compound; symmetry; measured; theory; remark; formation energy [eV/atom]
MoW3; P4_2/mmc; -; DFT-r2SCAN; -; 0.1
ThTe; P-6m2; -; r²SCAN+rVV10; -; -1.2
In2MgLi; I4/mmm; -; DFT-r2SCAN; -; -0.2
SnZrHfSrO6; R3; -; r²SCAN+rVV10; -; -3.2
FeMnZnF6; C2/m; -; DFT-PBE; -; -2.2
Co3LuO6; C2/m; -; DFT-r2SCAN; -; -1.9
Zn3Pt4Ge5; P-43m; -; DFT-r2SCAN; -; -0.4
RbYO2; R-3m; -; DFT-HSE06; -; -2.8
PdFeLiF6; P-31c; -; DFT-r2SCAN; -; -2.4
K4Au6S5; P-62c; -; DFT-PBEsol; -; -0.6
CuI; P-3m1; CuI (marshite, F-43m): formation enthalpy -67.8 kJ/mol (298 K); r²SCAN+rVV10; -; -0.2
ReV; Pm-3m; -; DFT-PBE; -; -0.4
CsVF3; P63/mmc; -; r²SCAN+U; -; -3.0
Li2Mg3F8; C2/m; -; DFT-r2SCAN; -; -3.6
LuTi3N4; Pm-3m; -; PET-OMAD-S (machine-learned potential); -; -1.8
TlRbO2; R-3m; -; DFT-HSE06; -; -0.9
V2TaC2; P6_3/mmc; -; DFT-r2SCAN; -; -0.5
LiMnWCl6; P312; -; r²SCAN+U; -; -1.4
Os2YSi2; I4/mmm; -; r²SCAN+rVV10; -; -0.8
Zn2MgTe3; I-4m2; -; vdW-DF-C09; -; -0.4
Re2Ti2SrBa3O12; P4/mmm; -; DFT-r2SCAN; -; -2.9
Zr2As; C2/m; -; DFT-r2SCAN; -; -0.9
ZnMg2; Fm-3m; -; DFT-PBEsol; -; 0.1
RbLu2ScO5; P-6m2; -; r²SCAN+rVV10; -; -3.5
Sn3PbNiSr; Cmcm; -; DFT-PBE; -; -0.3
LaAl2Ge2; P-3m1; -; RPBE; doubtful: it includes the strain energy of another functional's geometry; -0.4
PbAgNa2F5; Cmc2_1; -; DFT-r2SCAN; -; -2.4
LiBaAlF6; P-31c; -; DFT-r2SCAN; -; -3.9
AgHgGaSe3; C2221; -; r²SCAN+D4; -; -0.4
AuTlCl4; C2/c; -; optB86b-vdW; -; -0.8
IrRhLu2; Fm-3m; -; DFT-r2SCAN; -; -1.0
ReTiSr2O6; I4/m; -; DFT-r2SCAN; -; -2.9